Computed values

CoPd2Zn in P4mm
functional: r2SCAN+SOC
DOS near EF (about ±0.2 eV): 0.516 states/eV per atom
largest local spin magnetic moment μ_spin: 1.847 Bohr magnetons
maximum absolute site-resolved orbital moment m_orb: 0.082 Bohr magnetons

BaRh3Sn2 in P6/mmm, -3% equibiaxial strain in (11-20)
functional: DFT-HSE06
remark: doubtful
DOS near EF (about ±0.2 eV): 0.241 states/eV per atom
strain energy per atom: 31.27 meV per atom

Ca4GaSn in P4/mmm
functional: PBEsol+SOC
DOS near EF (about ±0.2 eV): 1.034 states/eV per atom

ordered Ge0.1Sn0.9 in R3m, +3% equibiaxial strain in (0001)
functional: DFT (LDA)
DOS near EF (about ±0.2 eV): 0.076 states/eV per atom
strain energy per atom: 17.58 meV per atom
half-trace of the in-plane stress tensor (compression negative): 2.720 GPa

Ti2Rh in I4/mmm, -2% uniaxial strain along [001]
functional: DFT-r2SCAN
DOS near EF (about ±0.2 eV): 0.448 states/eV per atom
average Fermi velocity: 4.165 10⁵ m/s
strain energy per atom: 3.704 meV per atom
applied uniaxial stress (σ > 0 for tension): -3.943 GPa

Ba2InSi3 in Cm, same cell size and shape as Ba2InGa3
functional: rev-vdW-DF2
DOS near EF (about ±0.2 eV): 0.574 states/eV per atom

Sn2SeTe in P21/m, on the lattice of Ge2SeTe
functional: DFT (LDA)
DOS near EF (about ±0.2 eV): 0.174 states/eV per atom

CuSnO2 in P6_3/mmc
functional: BLYP
DOS near EF (about ±0.2 eV): 0.448 states/eV per atom
degree of spin polarisation around EF: -59.25 %
largest local spin magnetic moment μ_spin: 0.642 Bohr magnetons

Ru2Cu7 in Immm
functional: optPBE-vdW
DOS near EF (about ±0.2 eV): 0.401 states/eV per atom

Ir8Co in I4/mmm, (100) surface, 16.1 Å film
functional: DFT-PBEsol
DOS near EF (about ±0.2 eV): 1.226 states/eV per atom
degree of spin polarisation around EF: -4.54 %
largest local spin magnetic moment μ_spin: 1.232 Bohr magnetons

SrCaZn in P4/nmm
functional: MS1
DOS near EF (about ±0.2 eV): 1.066 states/eV per atom

TiCrP in P-62m, (0001)-plane biaxial strain: +2.4%, cell clamped out of plane
functional: HSEsol
DOS near EF (about ±0.2 eV): 0.306 states/eV per atom
strain energy per atom: 25.34 meV per atom
half-trace of the in-plane stress tensor (compression negative): 13.07 GPa